{"formula": "BaLaGe", "sg": "Cmcm", "xc": "DFT-r2SCAN", "volume of the unit cell [Å³]": 444.1, "number of atoms in the cell": 12, "volume per atom [Å³]": 37.01}
{"formula": "AgKRbP", "sg": "P21/m", "xc": "DFT-PBEsol", "volume of the unit cell (8 atoms) [Å³]": 230.4}
{"formula": "Mn2Rb9Se4Br5", "sg": "I4/mmm", "xc": "r2SCAN+rVV10", "volume of the unit cell [Å³]": 1498, "number of formula units Z": 2}
{"formula": "Ag4Zn2Si2Se3S5", "sg": "P1", "xc": "DFT-r2SCAN", "volume of the unit cell (16 atoms) [Å³]": 353.1}
{"formula": "AgOsTaO6", "sg": "P312", "xc": "DFT-PBEsol", "volume of the unit cell [Å³]": 111.3, "number of formula units Z": 1}
{"formula": "Al2GeO5", "sg": "Pnma", "xc": "DFT-PBE", "volume of the unit cell [Å³]": 362.5, "number of formula units Z": 4}
{"formula": "GaZn2Rh6Hf3", "sg": "Immm", "xc": "DFT-PBEsol", "volume of the unit cell (Z = 2) [Å³]": 358.5, "volume per atom [Å³]": 14.94}
{"formula": "Sm2Pt3Ge5", "sg": "Ibam", "xc": "DFT-r2SCAN", "volume of the unit cell [Å³]": 755.6, "number of formula units Z": 4}